Computed values

Mn3Al (space group Fm-3m) was studied in PET-OMat-S (machine-learned potential) (remark: not the ground state), where its cell volume (16 atoms) equals 191.0 Å³.

SnPtS4 (space group C2/m) was studied in PET-MAD-S 1.6+D3(BJ) (machine-learned potential), where its cell volume equals 251.3 Å³ and its number of atoms in the cell equals 12.

NiCr2ZrO6 (space group R3) was studied in r2SCAN+U, where its cell volume (hexagonal axes) equals 315.6 Å³ and its number of formula units Z equals 3.

Zn7HfTaO4N5 (space group Cc) was studied in DFT (r2SCAN), where its cell volume equals 902.2 Å³, its number of atoms in the cell equals 72 and its volume per atom equals 12.53 Å³.

Within PET-OMat-S+D3(BJ) (machine-learned potential), Cd3Se2Te (space group C2) is found to have a cell volume (12 atoms) of 319.9 Å³ and a volume per atom of 26.66 Å³.

MgGeO2 (space group Pm) was studied in DFT-PBEsol, where its cell volume (Z = 2) equals 111.1 Å³.

Fe8N7 (space group R-3m) was studied in DFT (r2SCAN), where its cell volume (hexagonal axes, Z = 3) equals 495.4 Å³.

HfZrTiN3 (space group C2) was studied in DFT (r2SCAN), where its cell volume equals 133.7 Å³ and its number of atoms in the cell equals 12.